formula & space group & functional & magnetic moment per atom [μB/atom] \\
\hline
Na3PaHf2S6 & C2/m & r²SCAN & 0.0 \\